Calculated properties

Formula	Space group	Functional	Result
CsLaSTe	R3m	TM	unit-cell volume (hexagonal axes) 441.9 Å³; number of atoms in the cell 12
SbS2ClF6	P1	rev-vdW-DF2	unit-cell volume (10 atoms) 188.6 Å³; volume per atom 18.86 Å³
Ti2CN	P4/mmm	SevenNet-0 (machine-learned potential)	unit-cell volume (4 atoms) 39.42 Å³
NiSi	C2/m	r²SCAN	unit-cell volume 189.6 Å³; number of atoms in the cell 16
Al4P2AsSb	P3m1	r²SCAN	unit-cell volume 185.3 Å³; number of formula units Z 1
NiCoO3	R3	r2SCAN+U	unit-cell volume (hexagonal axes) 263.1 Å³; number of formula units Z 6
MgTiO3	P4mm	MACE-MPA-0+D3(BJ) (machine-learned potential)	unit-cell volume 63.12 Å³; number of formula units Z 1
Sr2La2Sb3	Fdd2	r²SCAN	unit-cell volume (56 atoms) 1922 Å³